{"compound": "MgGeP₂ (001) (I-42d)/MgGeAs₂ (001) (I-42d) heterointerface, lattice match 4", "method": "r2SCAN+rVV10", "remark": "not checked against measurements", "valence offset (film less substrate) [eV]": -0.48, "conduction offset (film less substrate) [eV]": -0.01}
{"compound": "P4/nmm Ba2OTe(001) on Pbca HfO2(001)", "method": "r2SCAN+rVV10 with HSE06 band edges", "valence offset (film less substrate) [eV]": 3.94, "conduction offset (film less substrate) [eV]": 0.35}